DFT results

ReO3-type ScF3(110) grown on tetragonal SnO2(100) by r²SCAN+rVV10 => work of separation 1.37 J/m², shortest distance across 2.03 Å, interface dipole 1.33 eV
monoclinic ZrTe3(10-1) grown on hexagonal Nb2GaC(0001) by r²SCAN+rVV10 => work of separation 2.71 J/m², shortest distance across 2.73 Å, contact potential -0.14 eV
Fm-3m RbBr(100) on I4/mmm Sr4As2O(001) by r²SCAN+rVV10 => work of separation 0.634 J/m², shortest distance across 3.11 Å, interface dipole -0.750 eV
rock-salt NbN(100) grown on rhombohedral SrCN2(01-12) by r²SCAN+rVV10 (remark: this method failed a lab check: work of separation) => work of separation 0.849 J/m²
tetragonal PdS(001) grown on orthorhombic Te2SO7(010) by r²SCAN+rVV10 => work of separation 0.07 J/m², shortest distance across 2.24 Å, interface dipole 0.75 eV
D0a Cu3Al(100) grown on cubic GaN(110) by r²SCAN+rVV10 (remark: this method failed a lab check: work of separation) => work of separation 2.19 J/m²
P63/mmc MoS2(0001) on P42/nmc HfO2(101) by r²SCAN+rVV10 => work of separation 0.365 J/m², shortest distance across 3.02 Å, interface dipole 0.00853 eV
hexagonal Mg(0001) grown on cubic ScAuSn(100) by r²SCAN+rVV10 (remark: this method failed a lab check: work of separation) => work of separation 1.53 J/m²
CuAu-type NbIr(100) grown on trigonal La2O3(01-11) by r²SCAN+rVV10 (remark: this method failed a lab check: work of separation) => work of separation 1.74 J/m²
orthorhombic RuGa2(111) grown on tetragonal Cu2CdSiTe4(103) by r²SCAN+rVV10 => work of separation 1.24 J/m², shortest distance across 2.33 Å, interface dipole -0.02 eV
Pm-3m ZrIr3(110) on P21/m Nb2Se3(10-1) by r²SCAN+rVV10 => work of separation 2.07 J/m², shortest distance across 2.33 Å, contact potential -0.10 eV
NaCl-type GdSb(100) grown on cubic SrPd2(100) by r²SCAN+rVV10 => work of separation 1.68 J/m², shortest distance across 2.60 Å, contact potential 0.219 eV
tetragonal Sn(110) grown on zircon GdVO4(110) by r²SCAN+rVV10 (remark: this method failed a lab check: work of separation) => work of separation 0.46 J/m²
L12 ScRh3(100) grown on B1 ThSe(100) by r²SCAN+rVV10 => work of separation 3.39 J/m², shortest distance across 2.50 Å, contact potential 2.35 eV
hexagonal Nb4AlC3(0001) grown on rhombohedral MoS2(0001) by r²SCAN+rVV10 (remark: this method failed a lab check: work of separation) => work of separation 1.99 J/m²
P63mc Ru7B3(0001) on P63/mmc La(0001) by r²SCAN+rVV10 => work of separation 4.04 J/m², shortest distance across 2.64 Å, contact potential 1.27 eV
orthorhombic Nb5B6(010) grown on face-centered cubic Au(100) by r²SCAN+rVV10 => work of separation 3.73 J/m², shortest distance across 2.55 Å, contact potential -1.21 eV
orthorhombic Ba5Sb4(100) grown on cubic RuTe2(100) by r²SCAN+rVV10 => work of separation 1.06 J/m², shortest distance across 2.82 Å, interface dipole -0.400 eV
NaCl-type KI(100) grown on cubic BaTe(100) by r²SCAN+rVV10 => work of separation 0.489 J/m², shortest distance across 3.48 Å, interface dipole -0.632 eV
rhombohedral GeSb2Te4(0001) grown on B1 MgO(100) by r²SCAN+rVV10 => work of separation 0.32 J/m², shortest distance across 3.41 Å, interface dipole 0.13 eV
monoclinic Ag2SiS3(10-1) grown on hexagonal WSe2(0001) by r²SCAN+rVV10 => work of separation 0.226 J/m², shortest distance across 2.84 Å, interface dipole 0.370 eV
trigonal Mg4Ta2O9(0001) grown on zinc-blende BN(111)A, fit 2 by r²SCAN+rVV10 => work of separation 2.55 J/m², shortest distance across 1.56 Å, interface dipole -1.59 eV
orthorhombic Zr2Se(100) grown on cubic La(110) by r²SCAN+rVV10 => work of separation 1.96 J/m², shortest distance across 2.81 Å, contact potential 1.00 eV
cuprite Cu2O(110) grown on orthorhombic Ca2Si(011) by r²SCAN+rVV10 => work of separation 3.02 J/m², shortest distance across 2.23 Å, interface dipole 1.39 eV